Ba3BrN4Re in No. 62; r2SCAN+rVV10; shear modulus 22 GPa; elastic modulus 58 GPa
Cd2Pt3 in No. 164; MS0; N(E) within ~0.2 eV of EF 0.560 states/eV per atom
As2NNi2Sr2 in No. 12; r²SCAN; compression modulus 70 GPa
FKO6Te3 in No. 148, (10-11) surface plane, O termination above Te2O2F; r²SCAN; surface energy γ 0.48 J/m2
MoS3TeW in No. 8, nanosheet, thickness 1 layer; r2SCAN+D3(BJ); cleaving energy 0.46 J/m2
Co2RuSc4Zn in No. 166; r²SCAN; ρ 5.993 g/cm³; mean nearest-neighbour distance 2.720 Å; cell length a 4.486 Å; c lattice constant 22.14 Å; average Co-site bond length (14 nearest neighbors) 2.937 Å
AgSe3Y4 in No. 65; r²SCAN; ε′(633 nm) -0.91; imaginary permittivity ε″ at 633 nm 11
I5P in No. 129, under 4 GPa pressure; rev-vdW-DF2; average volume per atom 33.4 Å³/atom
BNbV in No. 139; r²SCAN; plasma frequency ωp 4.78 eV; root-mean-square Fermi velocity 4.82 ×10⁵ m/s; bulk resistivity × electron mean free path 11.3 ×10⁻¹⁶ Ω m²; plasma frequency along the direction where it is lowest 3.63 eV; ħω_p (max) 5.26 eV; ρ0λ along the best axis 9.63 ×10⁻¹⁶ Ω m²
AgTaW2 in No. 225; OFR2; N(E) within ~0.2 eV of EF 0.905 states/eV per atom
AsMg2P3 in No. 5; HSE; calculated band gap Eg 1.82 eV
AgGeNS in No. 15; r²SCAN; conduction-band effective mass 0.32 m₀
Cu3Au(111)/Ca-terminated orthorhombic perovskite-type CaZrO3(010); r2SCAN+rVV10; film–substrate separation 2.33 Å
La5Pt2Al3 in Cmcm; r²SCAN; Fermi-level DOS including spin-orbit effects 0.80 per eV per atom; cohesive energy per atom with spin-orbit coupling (SOC) 4.78 eV per atom
MgPd4P2 in Cmmm; r²SCAN; Vzz(Mg) -1.31 ×10²¹ V/m²; EFG asymmetry parameter η at the Mg site 0.35; absolute value of eQV_zz/h at the magnesium nucleus 6.30 MHz; highest pure quadrupole resonance frequency of magnesium 1.85 MHz; Vzz(P) 1.87 ×10²¹ V/m²; EFG asymmetry parameter η at the P site 0.42
CoNiRu in No. 12, (100) surface plane, slab thickness = 10.5 Å; SOGGA (remark: doubtful: it includes the strain energy of another functional's geometry); surface energy γ 2.78 J/m2